{"compound": "kyawthuite (bismuth antimonate)", "system": "(100) face", "method": "r2SCAN", "specific surface energy [J/m^2]": 0.74}
{"compound": "Rb3Mn2Cl7", "space_group": "I4/mmm", "system": "(112) surface, ending in Rb over Cl and 2 Cl", "method": "r2SCAN+U+rVV10", "specific surface energy [J/m^2]": 0.38}
{"compound": "Ag5VS4F2", "space_group": "No. 38", "system": "(010) face, Ag2F-terminated, with S beneath", "method": "r2SCAN", "specific surface energy [J/m^2]": 0.24}
{"compound": "Li2(BF4)F", "space_group": "I41/amd", "system": "(001) surface", "method": "r2SCAN", "remark": "may be polar", "specific surface energy [J/m^2]": 2.36}
{"compound": "bismuth scandium oxide (BiScO3)", "space_group": "No. 161", "system": "(0001) face", "method": "r2SCAN+rVV10", "specific surface energy [J/m^2]": 1.39}
{"compound": "sodium chromate(VI) (Na2CrO4)", "space_group": "No. 121", "system": "(100) face, d_slab = 5.5 Å", "method": "r2SCAN", "specific surface energy [J/m^2]": 0.27}
{"compound": "ZrIrP", "space_group": "No. 62", "system": "(100) face, d_slab = 6.5 Å", "method": "optB88-vdW", "remark": "doubtful: it includes the strain energy of another functional's geometry", "specific surface energy [J/m^2]": 2.73}
{"compound": "AlB2-type ScB2", "space_group": "P6/mmm", "system": "(0001) surface, ending in half a plane of Sc over 2 B", "method": "r2SCAN", "specific surface energy [J/m^2]": 3.44}
{"compound": "YTiNbIr2", "space_group": "No. 119", "system": "(100) face, d_slab = 6.5 Å", "method": "r2SCAN+SOC", "specific surface energy [J/m^2]": 2.06}
{"compound": "BaP2", "space_group": "No. 14", "system": "(001) face, P-terminated, with Ba and P beneath", "method": "r2SCAN+rVV10", "specific surface energy [J/m^2]": 0.78}
{"compound": "Sb2TeS2", "space_group": "No. 160", "system": "(11-20) face", "method": "r2SCAN+rVV10", "specific surface energy [J/m^2]": 0.44}
{"compound": "LaIr2Al2", "space_group": "No. 129", "system": "(104) face", "method": "r2SCAN", "specific surface energy [J/m^2]": 1.67}
{"compound": "CaCr(PO4)2", "space_group": "No. 12", "system": "(11-2) face, O-terminated, with O beneath", "method": "r2SCAN", "specific surface energy [J/m^2]": 0.75}
{"compound": "ordered AgGaSe0.5S1.5", "space_group": "No. 5", "system": "(11-1) face", "method": "r2SCAN", "specific surface energy [J/m^2]": 0.43}
{"compound": "CeMg", "space_group": "P4/mmm", "system": "(211) surface, ending in CeMg over CeMg", "method": "r2SCAN", "specific surface energy [J/m^2]": 0.94}
{"compound": "Ir5Pt4", "space_group": "I4/mmm", "system": "(110) surface", "method": "r2SCAN", "specific surface energy [J/m^2]": 2.22}